Computed values

We ran DFT-PBEsol on CoIr3Ge2 in P3m1 and found that its unit cell volume (Z = 2) is 167.4 Å³ and its volume per atom is 13.95 Å³.
When MnFe4Zn in P-3m1 is calculated with DFT-r2SCAN, the unit cell volume is 74.04 Å³ and the number of formula units Z is 1.
When rock-salt niobium(IV) carbide is calculated with DFT-PBEsol, the unit cell volume is 88.03 Å³, the number of atoms in the cell is 8 and the volume per atom is 11.00 Å³.
We ran DFT-PBEsol on Cd4ZnO5 in I4 and found that its unit cell volume is 246.0 Å³ and its number of atoms in the cell is 20.
When Pt4GeSi3 in Pm is calculated with revPBE, the unit cell volume is 128.6 Å³, the number of atoms in the cell is 8 and the volume per atom is 16.08 Å³.
When open-framework Si (Si24) in Cmcm is calculated with DFT-HSE06, the unit cell volume (24 atoms) is 519.3 Å³.
We ran DFT-r2SCAN on LuAl2GaN4 in Cmmm and found that its unit cell volume (Z = 2) is 160.0 Å³.
We ran DFT-r2SCAN on CsLiSO4 (caesium lithium sulphate) in P6_3 and found that its unit cell volume (Z = 2) is 229.3 Å³.
When Na2AgCoO3 in P-1 is calculated with PBE+U, the unit cell volume is 197.4 Å³, the number of atoms in the cell is 14 and the volume per atom is 14.10 Å³.
When Zr3Ge3N8 in R3 is calculated with DFT-PBEsol, the unit cell volume (hexagonal axes, 42 atoms) is 524.3 Å³.
We ran DFT-r2SCAN on Fe6Rh3N in R-3m and found that its unit cell volume (hexagonal axes, Z = 6) is 732.6 Å³.
We ran DFT-HSE06 on Ba3ScHfZrO8F in Amm2 and found that its unit cell volume (30 atoms) is 437.1 Å³.
We ran DFT-r2SCAN on beta-mercury(II) chromate and found that its unit cell volume is 359.8 Å³ and its number of atoms in the cell is 24.
When NaAlV3O8 in R-3m is calculated with r2SCAN+U, the unit cell volume (hexagonal axes, Z = 3) is 424.3 Å³.
We ran DFT-r2SCAN on Ba2SnO2Te2 in P21/m and found that its unit cell volume is 472.9 Å³, its number of atoms in the cell is 14 and its volume per atom is 33.78 Å³.
When In3GaAsBi3 in R3m is calculated with r2SCAN+rVV10, the unit cell volume (hexagonal axes, Z = 3) is 809.4 Å³.